First-principles data

r²SCAN+rVV10 run on Rb2HgS2 (Pa-3) finished: unit cell volume (Z = 4) = 786.4 Å³
PBE run on CuBeAs (P6_3/mmc) finished: conventional cell volume (6 atoms) = 86.09 Å³, volume per atom = 14.35 Å³
HSE06 run on fluorite cadmium(II) fluoride (Fm-3m) finished: volume of the conventional unit cell = 160.4 Å³, number of atoms in the cell = 12
PET-OMat-S (machine-learned potential) run on RuPtAg2Al8 (C2) finished: unit cell volume (Z = 2) = 400.1 Å³, volume per atom = 16.67 Å³